Task: estimate the LDA result for chromium indium boride (Cr₂InB) (P6₃/mmc, hexagonal) (remark: doubtful).
Answer: conventional cell volume (8 atoms) 97.72 Å³

Q: What does r2SCAN give for DyCo12B6 (R-3m)?
A: The conventional cell volume (hexagonal axes, 57 atoms) is 555.2 Å³.

Task: estimate the MACE-MPA-0 (machine-learned potential) result for InGeScTe3 (C2) (remark: doubtful: it relaxed to a cell whose proportions differ from the given one's by over 8%).
Answer: conventional cell volume (Z = 2) 373.5 Å³

Q: What does PET-MAD-S 1.6 (machine-learned potential) give for As2 B3 Sb1 (P4̄m2, tetragonal)?
A: The conventional cell volume is 181.4 Å³, the number of atoms in the cell is 12 and the volume per atom is 15.11 Å³.